AcRuIrGe2 in I-4m2; r²SCAN; germanium electric field gradient (Vzz) 6.91 ×10²¹ V/m²; quadrupole asymmetry parameter for germanium 0.35; magnitude of CQ(Ge) 32.7 MHz; frequency of the uppermost Ge NQR line 5.40 MHz
Fr3Ca2At2Br5 in I4/mmm; r2SCAN+rVV10; calcium electric field gradient (Vzz) 0.124 ×10²¹ V/m²; quadrupole asymmetry parameter for calcium 0.00; magnitude of CQ(Ca) 0.123 MHz; frequency of the uppermost Ca NQR line 0.026 MHz; astatine electric field gradient (Vzz) 16.2 ×10²¹ V/m²; quadrupole asymmetry parameter for astatine 0.00
Ra2Eu(BO3)2 in C2/m; r²SCAN; radium electric field gradient (Vzz) 29.5 ×10²¹ V/m²; quadrupole asymmetry parameter for radium 0.13; europium electric field gradient (Vzz) -10.3 ×10²¹ V/m²; quadrupole asymmetry parameter for europium 0.38; magnitude of CQ(Eu) 225 MHz; frequency of the uppermost Eu NQR line 65.8 MHz
Pd2SbTe2 in P63/mmc; r2SCAN+rVV10; antimony electric field gradient (Vzz) 15.8 ×10²¹ V/m²; quadrupole asymmetry parameter for antimony 0.00; magnitude of CQ(Sb) 207 MHz; frequency of the uppermost Sb NQR line 62.2 MHz; tellurium electric field gradient (Vzz) 6.84 ×10²¹ V/m²; quadrupole asymmetry parameter for tellurium 0.00
Ba2Pd6AuP in C2/m; r²SCAN; barium electric field gradient (Vzz) 1.56 ×10²¹ V/m²; magnitude of CQ(Ba) 8.91 MHz; frequency of the uppermost Ba NQR line 4.49 MHz; phosphorus electric field gradient (Vzz) -4.72 ×10²¹ V/m²; quadrupole asymmetry parameter for phosphorus 0.39
Ba2Rh2Cu in Immm; r²SCAN; copper electric field gradient (Vzz) 3.50 ×10²¹ V/m²; quadrupole asymmetry parameter for copper 0.97; magnitude of CQ(Cu) 18.6 MHz; frequency of the uppermost Cu NQR line 10.6 MHz
SnBiP in C2/m; r2SCAN+rVV10; tin electric field gradient (Vzz) -7.13 ×10²¹ V/m²; quadrupole asymmetry parameter for tin 0.39; bismuth electric field gradient (Vzz) 19.5 ×10²¹ V/m²; quadrupole asymmetry parameter for bismuth 0.70; magnitude of CQ(Bi) 199 MHz; frequency of the uppermost Bi NQR line 31.8 MHz
GeSeS in Pmm2; r2SCAN+rVV10; sulfur electric field gradient (Vzz) -19.8 ×10²¹ V/m²; quadrupole asymmetry parameter for sulfur 0.50; magnitude of CQ(S) 33.2 MHz; frequency of the uppermost S NQR line 17.3 MHz
YRhIrGa2 in I-4m2; r²SCAN; yttrium electric field gradient (Vzz) -8.03 ×10²¹ V/m²; quadrupole asymmetry parameter for yttrium 0.00; rhodium electric field gradient (Vzz) 4.35 ×10²¹ V/m²; quadrupole asymmetry parameter for rhodium 0.00; gallium electric field gradient (Vzz) -2.70 ×10²¹ V/m²; quadrupole asymmetry parameter for gallium 0.55
HfZr2As2 in P4/mbm; r²SCAN; hafnium electric field gradient (Vzz) -16.0 ×10²¹ V/m²; quadrupole asymmetry parameter for hafnium 0.00; magnitude of CQ(Hf) 1304 MHz; frequency of the uppermost Hf NQR line 279 MHz; zirconium electric field gradient (Vzz) 4.11 ×10²¹ V/m²; quadrupole asymmetry parameter for zirconium 0.62
NaSrMnH6 in F-43m; r²SCAN; sodium electric field gradient (Vzz) -0.175 ×10²¹ V/m²; quadrupole asymmetry parameter for sodium 0.00; magnitude of CQ(Na) 0.439 MHz; frequency of the uppermost Na NQR line 0.220 MHz; strontium electric field gradient (Vzz) -1.30 ×10²¹ V/m²; quadrupole asymmetry parameter for strontium 0.00
HfIrAu in I4mm; r²SCAN; hafnium electric field gradient (Vzz) 7.29 ×10²¹ V/m²; quadrupole asymmetry parameter for hafnium 0.00; magnitude of CQ(Hf) 594 MHz; frequency of the uppermost Hf NQR line 127 MHz
YRh4Al3 in R-3m; r²SCAN; yttrium electric field gradient (Vzz) -2.48 ×10²¹ V/m²; quadrupole asymmetry parameter for yttrium 0.00
Pd4Zn3Al2 in C2/m; r²SCAN; aluminum electric field gradient (Vzz) 1.95 ×10²¹ V/m²; quadrupole asymmetry parameter for aluminum 0.09; magnitude of CQ(Al) 6.91 MHz; frequency of the uppermost Al NQR line 2.07 MHz
SrLaAuTe3 in Pnma; r2SCAN+rVV10; strontium electric field gradient (Vzz) 2.47 ×10²¹ V/m²; quadrupole asymmetry parameter for strontium 0.76; magnitude of CQ(Sr) 18.2 MHz; frequency of the uppermost Sr NQR line 2.89 MHz; lanthanum electric field gradient (Vzz) 3.46 ×10²¹ V/m²; quadrupole asymmetry parameter for lanthanum 0.73
AgNbO(SeO3)2 in Cmcm; r2SCAN+rVV10; silver electric field gradient (Vzz) 12.9 ×10²¹ V/m²; quadrupole asymmetry parameter for silver 0.17; niobium electric field gradient (Vzz) -12.1 ×10²¹ V/m²; quadrupole asymmetry parameter for niobium 0.02; magnitude of CQ(Nb) 93.9 MHz; frequency of the uppermost Nb NQR line 15.6 MHz
NaAcOCl2 in P4/nmm; r²SCAN; sodium electric field gradient (Vzz) -0.79 ×10²¹ V/m²; quadrupole asymmetry parameter for sodium 0.00; magnitude of CQ(Na) 1.97 MHz; frequency of the uppermost Na NQR line 0.987 MHz; actinium electric field gradient (Vzz) 21.3 ×10²¹ V/m²; quadrupole asymmetry parameter for actinium 0.00
ordered YIr2Ge1.5Si0.5 in P-4m2; r²SCAN; yttrium electric field gradient (Vzz) 2.43 ×10²¹ V/m²; quadrupole asymmetry parameter for yttrium 0.25; quadrupole asymmetry parameter for silicon 0.00
KLiTlI3 in P2_1/m; r2SCAN+rVV10; potassium electric field gradient (Vzz) 0.91 ×10²¹ V/m²; quadrupole asymmetry parameter for potassium 0.33; magnitude of CQ(K) 1.33 MHz; frequency of the uppermost K NQR line 0.675 MHz; lithium electric field gradient (Vzz) -0.038 ×10²¹ V/m²; quadrupole asymmetry parameter for lithium 0.70
Fr3SbH2 in P-1; r2SCAN+rVV10; antimony electric field gradient (Vzz) 41.9 ×10²¹ V/m²; quadrupole asymmetry parameter for antimony 0.07; magnitude of CQ(Sb) 551 MHz; frequency of the uppermost Sb NQR line 165 MHz
LaNi2Sb2 in P4/nmm; r²SCAN; lanthanum electric field gradient (Vzz) 1.61 ×10²¹ V/m²; quadrupole asymmetry parameter for lanthanum 0.00; magnitude of CQ(La) 8.03 MHz; frequency of the uppermost La NQR line 1.72 MHz
CsPaOBr4 in C2/m; r2SCAN+rVV10; cesium electric field gradient (Vzz) 6.00 ×10²¹ V/m²; quadrupole asymmetry parameter for cesium 0.66; magnitude of CQ(Cs) 0.497 MHz; frequency of the uppermost Cs NQR line 0.102 MHz; protactinium electric field gradient (Vzz) -40.5 ×10²¹ V/m²; quadrupole asymmetry parameter for protactinium 0.36
CuAu5Al in Cmcm; r²SCAN; copper electric field gradient (Vzz) -3.26 ×10²¹ V/m²; quadrupole asymmetry parameter for copper 0.47; magnitude of CQ(Cu) 17.3 MHz; frequency of the uppermost Cu NQR line 8.99 MHz; aluminum electric field gradient (Vzz) 2.97 ×10²¹ V/m²; quadrupole asymmetry parameter for aluminum 0.44
CaCo4Ge6 in I-42m; r²SCAN; calcium electric field gradient (Vzz) 3.61 ×10²¹ V/m²; quadrupole asymmetry parameter for calcium 0.00; magnitude of CQ(Ca) 3.56 MHz; frequency of the uppermost Ca NQR line 0.763 MHz; cobalt electric field gradient (Vzz) -3.72 ×10²¹ V/m²; quadrupole asymmetry parameter for cobalt 0.73